Calculated properties

With DFT (r2SCAN), we obtain for Ca3Au8Si3 (C2/m) a unit cell volume (Z = 2) of 544.6 Å³.